r²SCAN predicts that CaLa₃Y₃ in P1̄ has an electron population outside the atomic regions per formula unit of 0.13.
r²SCAN gives SSc₂ in Pnma an electron population outside the atomic regions per formula unit of 0.07.
r²SCAN gives Ga₂Sc₈Si in C2/m an electron population outside the atomic regions per formula unit of 0.27.